First-principles data

crystal & symmetry & functional & remark & relative energy E$_{rel}$ (reference: C2/m structure) [meV/atom] \\
\hline
FePdNi & No. 107 & r²SCAN+rVV10 & doubtful: it includes the strain energy of another functional's geometry & 12.68 \\